First-principles data

Task: estimate the DFT-r2SCAN result for Li1 Mo1 O3 in R3c, no. 161.
Answer: magnetic moment 0.00 μB/formula unit

Task: estimate the r²SCAN+rVV10 result for Ag2 Cd1 Ra1 Sb2 in P2₁/m, no. 11.
Answer: magnetic moment 0.00 μB/formula unit

Task: estimate the vdW-DF-cx result for Au4 Co3 Cu1 In4 in P2/m, no. 10 (remark: another spin order may be lower).
Answer: magnetic moment 2.00 μB/formula unit

Task: estimate the DFT-PBEsol result for Be2 N1 in P-3m1, no. 164.
Answer: magnetic moment 0.00 μB/formula unit